First-principles data

Formula  Symmetry  Method  Result
α-Sn  Fd-3m  SevenNet-0 (machine-learned potential)  volume of the unit cell (8 atoms) 293.1 Å³
tetragonal LiAgPbN$_{2}$  P-4m2  LDA  volume of the unit cell 72.81 Å³; number of formula units Z 1
trigonal Cs$_{3}$RbZn$_{2}$Cl$_{8}$  P-3m1  r²SCAN+rVV10  volume of the unit cell 472.4 Å³; number of atoms in the cell 14
cubic Ca$_{3}$AsCl$_{3}$  Pm-3m  r²SCAN  volume of the unit cell (Z = 1) 189.6 Å³; volume per atom 27.08 Å³
trigonal GaAlSeS  P3m1  rVV10  volume of the unit cell 95.68 Å³; number of atoms in the cell 4
CeCdCuO4  I4mm  r²SCAN  volume of the unit cell 175.5 Å³; number of atoms in the cell 14; volume per atom 12.54 Å³
orthorhombic HfSnO$_{4}$  Cmmm  MACE-MPA-0 (machine-learned potential)  volume of the unit cell (Z = 2) 152.3 Å³
RaNbO3  P63/mmc  r²SCAN  volume of the unit cell 302.2 Å³; number of formula units Z 4
orthorhombic MnFe$_{2}$Co$_{3}$  Cmmm  PBEsol  volume of the unit cell 130.7 Å³; number of atoms in the cell 12
Ti  R-3m  MEAM (force field)  volume of the unit cell (hexagonal axes) 158.6 Å³; number of atoms in the cell 9
orthorhombic SrAg$_{4}$Si$_{2}$  Cmmm  r²SCAN  volume of the unit cell (14 atoms) 271.6 Å³
fluorite TiO2  Fm-3m  r²SCAN  volume of the unit cell 110.2 Å³; number of atoms in the cell 12
orthorhombic Ta$_{5}$NbMo$_{6}$  Immm  MACE-MPA-0 (machine-learned potential)  volume of the unit cell 405.9 Å³; number of atoms in the cell 24
Ba2Zn7Al  P-4m2  PET-OMat-S (machine-learned potential)  volume of the unit cell (10 atoms) 228.3 Å³
Zr4HF3  I-42m  PBEsol  volume of the unit cell (Z = 2) 240.5 Å³
orthorhombic NbTi$_{3}$C$_{2}$Si$_{2}$  Pmm2  SOGGA  volume of the unit cell 107.0 Å³; number of atoms in the cell 8; volume per atom 13.38 Å³